With r²SCAN+rVV10, we obtain for C8H2O4Cl4 (space group P21/c, monoclinic) a unit cell volume (Z = 2) of 485.6 Å³.

Calculations on MgCu2SiTe4 (space group I-42m, tetragonal) with PBE0 yield a volume of the unit cell (16 atoms) of 446.5 Å³.

With DFT (LDA), we obtain for CsLiSe (space group P4/nmm) a unit cell volume (6 atoms) of 159.4 Å³.

With DFT-r2SCAN, we obtain for LiIn5S4Se4 (space group P-42m, tetragonal) a unit cell volume (Z = 1) of 376.7 Å³ and a volume per atom of 26.91 Å³.

Calculations on Rh2O3(II)-type In2O3 with DFT-PBE yield a unit cell volume (20 atoms) of 257.1 Å³.

Calculations on Ta12Cr (space group R-3m, rhombohedral) with DFT-r2SCAN yield a unit-cell volume (hexagonal axes, 39 atoms) of 705.1 Å³.

Calculations on Y5Mo2S12 (space group C2/m, monoclinic) with DFT-PBEsol yield a volume of the unit cell (Z = 2) of 834.8 Å³ and a volume per atom of 21.97 Å³.

Calculations on NaBrO3 (space group P213, cubic) with BLYP yield a unit-cell volume of 328.8 Å³ and a number of formula units Z of 4.

Calculations on Sc2SF2 (space group P-3m1, trigonal) with DFT-PBEsol yield a cell volume V (Z = 1) of 68.30 Å³.

With DFT-PBEsol, we obtain for TaWAl2N4 (space group P3m1, trigonal) a volume of the unit cell (Z = 2) of 182.3 Å³.

Calculations on TiMo3 (space group Fm-3m) with DFT-r2SCAN yield a cell volume of 249.0 Å³, a number of formula units Z of 4 and a volume per atom of 15.56 Å³.

Calculations on WMo (space group Cmmm, orthorhombic) with SevenNet-0 (machine-learned potential) yield a volume of the unit cell of 64.47 Å³ and a number of formula units Z of 2.

With DFT-HSE06, we obtain for Ta2Pb (space group Cmcm, orthorhombic) a unit-cell volume (Z = 4) of 234.2 Å³.

With DFT-PBE, we obtain for MnRu (space group P63/mmc, hexagonal) a volume of the conventional unit cell of 52.32 Å³ and a number of formula units Z of 2.

Calculations on Be3HgS4 (space group P-43m) with DFT-PBEsol yield a unit cell volume of 133.6 Å³ and a number of atoms in the cell of 8.

With DFT-PBEsol, we obtain for CdAl2C (space group P63/mmc, hexagonal) a cell volume (8 atoms) of 114.3 Å³.

Calculations on Ba2TiTaO6 (space group P4/mmm) with DFT-PBE yield a cell volume (10 atoms) of 136.5 Å³.

With DFT-PBE, we obtain for Ga3Al3As2PSb3 (space group P31m, trigonal) a unit cell volume (12 atoms) of 313.4 Å³ and a volume per atom of 26.12 Å³.

Calculations on Si2(NH3)O4 (space group R3, rhombohedral) with DFT-HSE06 yield a unit cell volume (hexagonal axes, Z = 3) of 300.0 Å³ and a volume per atom of 10.00 Å³.

Calculations on OsAl2 (space group I4/mmm) with revPBE yield a volume of the unit cell (6 atoms) of 85.50 Å³.

With DFT-PBE, we obtain for ThV2O7 (space group P63/mmc, hexagonal) a conventional cell volume (20 atoms) of 466.4 Å³.

Calculations on KPbBrF2 (space group Cmcm) with r²SCAN+rVV10 yield a cell volume of 438.8 Å³ and a number of atoms in the cell of 20.

Calculations on ZnLaSn (space group I4/mmm, tetragonal) with PET-OMat-S (machine-learned potential) yield a volume of the conventional unit cell of 321.1 Å³ and a number of atoms in the cell of 12.

With PET-OMAD-S+D3(BJ) (machine-learned potential), we obtain for Ta2O5 (space group Pmm2, orthorhombic) a unit cell volume (Z = 2) of 171.2 Å³ and a volume per atom of 12.23 Å³.

Calculations on Ag2AuTlTiTe4 (space group P-42m) with mBEEF yield a unit cell volume (9 atoms) of 294.7 Å³.

With DFT-r2SCAN, we obtain for Ca3As2O8 (space group R-3m, rhombohedral) a volume of the unit cell (hexagonal axes, Z = 3) of 493.4 Å³.

With r²SCAN+rVV10, we obtain for Na3AgO2 (space group Ibam, orthorhombic) a volume of the unit cell (Z = 4) of 341.5 Å³ and a volume per atom of 14.23 Å³.

Calculations on spinel Sn3N4 (space group Fd-3m) with DFT (LDA) yield a volume of the unit cell (56 atoms) of 714.0 Å³.

With r²SCAN+rVV10, we obtain for RbAc2AgPo4 (space group Cmcm, orthorhombic) a unit cell volume of 1304 Å³ and a number of atoms in the cell of 32.

With DFT-r2SCAN, we obtain for KZr3O2N2 (space group R-3m, rhombohedral) a volume of the conventional unit cell (hexagonal axes) of 315.4 Å³ and a number of atoms in the cell of 24.

Calculations on SrNi2AlSi (space group P4/nmm, tetragonal) with DFT-r2SCAN yield a cell volume V of 182.1 Å³ and a number of atoms in the cell of 10.

Calculations on Zr2NbTe6 (space group C2/m) with r²SCAN+rVV10 yield a volume of the unit cell (18 atoms) of 546.3 Å³.